DFT results

According to GGA-PBEsol, rhombohedral GaPtSrZn (space group R3m) has a unit-cell volume (hexagonal axes, 12 atoms) of 265.7 Å³.
At the optB88-vdW level, trigonal Al2C4Nb3Ti3 (space group P-3m1) shows a volume of the unit cell (Z = 1) of 158.1 Å³.
At the HSE level, cubic GaO6Sc3 (space group Ia-3) shows a unit-cell volume of 910.4 Å³ and a number of atoms in the cell of 80.
According to GGA-PBE, CsLaNF (space group R3m) has a unit cell volume (hexagonal axes, Z = 3) of 276.8 Å³.
At the r2SCAN+rVV10 level, tetragonal Hf2O6Te (space group I4/mmm) shows a cell volume of 202.0 Å³ and a number of formula units Z of 2.
At the rMS-RPBEl level, orthorhombic Ag7Sn (space group Fmmm) shows a cell volume V (Z = 4) of 573.2 Å³.
At the GGA-PBEsol level, tetragonal FeIr3 (space group P4/mmm) shows a unit cell volume of 53.45 Å³ and a number of formula units Z of 1.
According to GGA-PBEsol, orthorhombic GaIn3Sb4 (space group Amm2) has a unit cell volume of 529.9 Å³ and a number of formula units Z of 2.
According to PET-OMat-S (machine-learned potential), tetragonal Ir2NbTiY (space group I-4m2) has a volume of the unit cell (10 atoms) of 200.8 Å³.
According to r2SCAN+rVV10, tetragonal Li4S4Ti (space group I-4) has a volume of the unit cell (Z = 6) of 1069 Å³.
According to GGA-PBEsol, ReNiSn (space group P-43m) has a cell volume (12 atoms) of 197.1 Å³ and a volume per atom of 16.42 Å³.
At the r2SCAN+rVV10 level, triclinic F14PdSb2 (space group P-1) shows a cell volume V of 250.9 Å³ and a number of formula units Z of 1.
At the BEEF-vdW level, orthorhombic GaHfTl2 (space group Fmmm) shows a unit cell volume of 365.3 Å³ and a number of formula units Z of 4.
At the PW91 level, face-centered cubic Tc shows a unit cell volume of 58.11 Å³, a number of atoms in the cell of 4 and a volume per atom of 14.53 Å³.
At the GGA-PBE level, orthorhombic Al4RhY (space group Cmcm) shows a unit cell volume of 438.0 Å³, a number of formula units Z of 4 and a volume per atom of 18.25 Å³.
According to r²SCAN, cubic Pd6PmZn (space group Fm-3m) has a unit cell volume of 520.6 Å³ and a number of atoms in the cell of 32.
At the BLYP level, tetragonal Co2GaNNi (space group P4/mmm) shows a conventional cell volume of 56.24 Å³ and a number of atoms in the cell of 5.
At the PET-OMAD-S (machine-learned potential) level, BiCuOTe (space group P4/nmm) shows a volume of the unit cell (Z = 2) of 152.5 Å³.
According to r²SCAN, monoclinic Fe3GeLa (space group Cm) has a volume of the unit cell (Z = 2) of 178.5 Å³.
At the r2SCAN+U level, RbFeF4 (space group P4/mbm) shows a volume of the conventional unit cell (Z = 2) of 185.4 Å³.
At the GGA-PBEsol level, monoclinic Ag2Co2Ge3Si (space group Pm) shows a cell volume of 118.5 Å³ and a number of atoms in the cell of 8.
At the LDA level, cubic SiSn (space group F-43m) shows a cell volume of 209.9 Å³ and a number of formula units Z of 4.
At the GGA-PBEsol level, hexagonal AlAuCu6 (space group P-6m2) shows a conventional cell volume (Z = 1) of 99.66 Å³.
At the r²SCAN level, monoclinic SeSnTe3W (space group C2/m) shows a conventional cell volume (24 atoms) of 758.9 Å³ and a volume per atom of 31.62 Å³.